Calculated properties

HgSO4 in #63 by hybrid DFT (HSE06) => magnetization M 0.0 μB per atom
SrCuHgF6 in C2 by DFT (r2SCAN) => magnetization M 0.1 μB per atom